Simulation summary

Formula & Space group & Functional & Remark & Formation energy from the elements [eV/atom] \\
\hline
Sn3Ge3Pb2 & R3m & BEEF-vdW & doubtful: it includes the strain energy of another functional's geometry & 0.16 \\